DFT results

formula & space group & theory & result \\
\hline
AuTa$_{5}$ & Cmmm, orthorhombic & r2SCAN & cell volume V (12 atoms) 213.3 Å³ \\
Ir2Zn2B & Cmcm & r2SCAN & cell volume V (60 atoms) 759.0 Å³ \\
In$_{2}$NaSbTe$_{2}$ & I$\bar{4}$m2, tetragonal & PBEsol & cell volume V 443.5 Å³; number of formula units Z 2 \\
GaCuMn$_{2}$ & P4/mmm, tetragonal & SevenNet-l3i5 (machine-learned potential) & cell volume V 53.63 Å³; number of atoms in the cell 4; volume per atom 13.41 Å³ \\
Ni$_{2}$PdPt & C2/m, monoclinic & SevenNet-l3i5 (machine-learned potential) & cell volume V 108.1 Å³; number of atoms in the cell 8; volume per atom 13.52 Å³ \\
Al$_{2}$OsRu$_{2}$Ti & Cmmm, orthorhombic & r2SCAN & cell volume V (Z = 2) 164.9 Å³ \\
Ga$_{2}$HgPtBa & I$\bar{4}$m2, tetragonal & r2SCAN & cell volume V 232.6 Å³; number of atoms in the cell 10 \\
Hg$_{3}$SiO$_{5}$ & P2$_{1}$/m, monoclinic & r2SCAN+rVV10 & cell volume V 258.7 Å³; number of formula units Z 2 \\
FeDyGe & Pnma, orthorhombic & PBE & cell volume V (Z = 4) 216.6 Å³; volume per atom 18.05 Å³ \\
BiGaO3 & R3c & r2SCAN+rVV10 & cell volume V (hexagonal axes, 30 atoms) 358.3 Å³ \\
monoclinic Ga4 S1 Se1 Te4 & Cm & HSE06 & cell volume V 597.6 Å³; number of formula units Z 2; volume per atom 29.88 Å³ \\
In2GaAlAs4 & P3m1 & PET-OMAD-S (machine-learned potential) & cell volume V 204.0 Å³; number of formula units Z 1 \\
Ca8Sn2Te9 & R-3m & r2SCAN & cell volume V (hexagonal axes, Z = 3) 1852 Å³ \\
Al$_{2}$CO & R3m, rhombohedral & MACE-MPA-0 (machine-learned potential) & cell volume V (hexagonal axes, Z = 3) 139.7 Å³ \\
CoSb$_{2}$O$_{6}$ & P4$_{2}$/mnm, tetragonal & B3LYP & cell volume V (Z = 2) 207.9 Å³; volume per atom 11.55 Å³ \\
Al$_{6}$O & R$\bar{3}$m, rhombohedral & B3PW91 & cell volume V (hexagonal axes) 902.8 Å³; number of atoms in the cell 42 \\
In2GaN2Sb & P3m1 & PET-OMAD-S (machine-learned potential) & cell volume V 221.0 Å³; number of formula units Z 2; volume per atom 18.41 Å³ \\
AlGaY$_{3}$N$_{5}$ & R3m, rhombohedral & HSE06 & cell volume V (hexagonal axes, Z = 3) 454.1 Å³ \\
AuKSe & P4/nmm, tetragonal & MACE-MPA-0 (machine-learned potential) & cell volume V 163.1 Å³; number of formula units Z 2; volume per atom 27.18 Å³ \\
SnCaTeO$_{6}$ & P312, trigonal & SG4 & cell volume V 121.8 Å³; number of atoms in the cell 9 \\
(C$_{4}$H$_{6}$O$_{2}$)(Br$_{2}$) & P$\bar{1}$, triclinic & r2SCAN+D4 & cell volume V (Z = 1) 176.1 Å³ \\
MnTbO$_{3}$ & Pnma, orthorhombic & HSE06+D3 & cell volume V 222.4 Å³; number of formula units Z 4; volume per atom 11.12 Å³ \\
ScInN2 & C2/m & PBEsol & cell volume V (32 atoms) 381.3 Å³; volume per atom 11.92 Å³ \\
TaBiBa$_{2}$O$_{6}$ & P4/mmm, tetragonal & r2SCAN & cell volume V 158.8 Å³; number of atoms in the cell 10 \\